Computed values

crystal & symmetry & method & total magnetization excluding the 4f moments of erbium [μB per formula unit] \\
\hline
hexagonal Er1 Gd1 H2 I4 & P$\bar{6}$m2 & r²SCAN+rVV10 & 0.00 \\